First-principles data

We ran r2SCANh on Mg3ZnS4 (Pmn21) and found that its conventional cell volume (16 atoms) is 349.9 Å³ and its volume per atom is 21.87 Å³.